DFT results

compound, symmetry, functional, total magnetic moment [μB per formula unit]
LuCu₃ZnS₄, "Pmc2₁, no. 26", DFT-r2SCAN, 0.00
maslovite (BiPtTe), -, r2SCAN+rVV10, 0.00
V2Ni2Rh, C2/m, DFT-r2SCAN, 0.00